At the r2SCAN+U level, MgCo<sub>2</sub>TiO<sub>6</sub> (space group R3) shows a D<sub>calc</sub> of 5.13 g/cc and an energy relative to the most stable decomposition products of 83 meV/atom.
At the r2SCAN+rVV10 level, Mn2Al3 (space group I4/mmm) (no spin) shows a D<sub>calc</sub> of 4.89 g/cc, a cohesive energy (E<sub>coh</sub>) of 3.44 eV per atom and a density of states at the Fermi level of 1.649 per eV per atom.